Q: What does SevenNet-0+D3(BJ) (machine-learned potential) give for stishovite (SiO2)?
A: The unit cell volume (Z = 2) is 47.46 Å³ and the volume per atom is 7.910 Å³.

Task: estimate the r²SCAN result for orthorhombic ScMgIn [Cmmm].
Answer: unit cell volume (12 atoms) 267.1 Å³